formula, symmetry, theory, result
trigonal MgY2Zn6, P-3m1, r2SCAN, "colour parameter L* 80; CIELAB a* (+ red, − green) 6; CIELAB b* 4; C* 7"
monoclinic B6Na2O11Zn, C2/c, r2SCAN, average electron effective mass 0.63 m0